Calculated properties

compound  space group  system  functional  remark  result
Zr2PtZn  Amm2  -  r²SCAN  -  mean atoms-in-molecules (AIM) charge on Zr 1.54 e; mean atoms-in-molecules (AIM) charge on Pt -2.04 e; mean atoms-in-molecules (AIM) charge on Zn -1.03 e
tetragonal Sr-Al compound SrAl  I4/mmm  -  r²SCAN  -  density of states N(E) averaged over approximately E_F ± 0.2 eV 0.641 states/eV per atom
triclinic V2Mo2O11 (vanadium molybdenum oxide)  P-1  -  r²SCAN+U  -  magnetization M 0.00 μ_B/atom
Ag2MgGeS4  Pmn21  -  r²SCAN  -  frequency-pressure slope of the highest phonon mode 7.2 cm-1/GPa; Grüneisen parameter of the highest-frequency mode 1.07; minimum mode Grüneisen parameter for frequencies at or above 50 cm-1 -1.1; bulk modulus of elasticity 58 GPa
Be0.7Mg0.3O0.73N0.18/InAs interface  -  -  r²SCAN with hybrid band edges  a learned potential made the glass; this method failed its lab check  ΔE_c (Be0.7Mg0.3O0.73N0.18 relative to InAs) 3.665 eV; ΔE_v (InAs relative to Be0.7Mg0.3O0.73N0.18) 1.927 eV
Bi0.125Sc0.875VO4  I41/amd  random alloy  HSE06  -  computed band gap 3.74 eV
amorphous Ge50As17Se24S9 (at.%)  -  -  r²SCAN+rVV10  a learned potential made the glass; its conductivities tend to be high  amorphous limit of thermal conductivity (Cahill–Pohl) at 300 K 0.43 W m⁻¹ K⁻¹; high-temperature limit of the Cahill-Pohl minimum thermal conductivity 0.44 W m⁻¹ K⁻¹; P-wave velocity V_P 3.24 km s⁻¹; v_T 1.81 km s⁻¹
cubic Ba2ScIrO6 (barium scandium iridium oxide)  Fm-3m  -  r²SCAN  -  imaginary dielectric function ε_2 (interband only) at 3 eV 1.8; imaginary dielectric function ε_2 (interband only) at 5 eV 2.8
tetragonal K2NbO3F  I4mm  -  r²SCAN  -  V/N 15.3 Å^3/atom
cubic perovskite rubidium lead trifluoride  -  electrons  r²SCAN + SOC  -  largest ratio of power factor to scattering time at 300 K 2.6 ×10¹⁰ W/(m K² s); largest ratio of power factor to scattering time at 600 K 7.1 ×10¹⁰ W/(m K² s); largest ratio of power factor to scattering time at 900 K 13 ×10¹⁰ W/(m K² s)
tetragonal Ca2Pd3Sb4 (calcium palladium antimonide)  I4/mmm  -  r²SCAN  -  unscreened plasma energy of the conduction electrons 3.83 eV; lowest bare plasma energy over all polarisations 1.66 eV; first (lowest) plasmon energy 14.04 eV; plasmonic quality factor −ε_1/ε_2 at 633 nm 0.78; solar energy absorption of an opaque layer 40 %; T_lum (film thickness 10 nm) 48 %
orthorhombic MoPAs  Cmc21  biaxial ε_∥ = -1.5%, (001) plane  r²SCAN  -  frequency of the lowest Γ-point optical mode (negative values denote imaginary frequencies) 148.7 cm^-1
trigonal Bi2FeO6 (bismuth iron oxide)  P321  -  r²SCAN+U  -  computed band-gap energy (incl. SOC) 0.00 eV
orthorhombic Li3AlSiO5  Pna21  -  r²SCAN  -  electron Fröhlich coupling constant 1.96; polaronic binding energy of a conduction electron 186 meV; electron-polaron mass m_pol 0.79 m0; mean polar LO phonon energy 92 meV
Cd3BeTe4  I-42m  neutral Cd vacancy, site 4d at 0 0.5 0.25, Cd-rich  r²SCAN+rVV10  -  formation energy before relaxation 3.14 eV; total moment difference (final − initial) 0.0 Bohr magnetons
tetragonal Pd-Cu-Al compound PdCu3Al4  P4/mmm  -  r²SCAN  -  hyperbolic bandwidth 0.00 eV; avg. Im ε_inter for λ from 800 to 2500 nm 44